First-principles data

La3As2Te (space group C2/m), spin-orbit: if heavy / the Boltzmann equation for a metal (r2SCAN, scaled by Ziman's formula, with PBEsol's spin-orbit correction) / phonon-limited resistivity at 77 K by Ziman's formula: 4.57 μΩ cm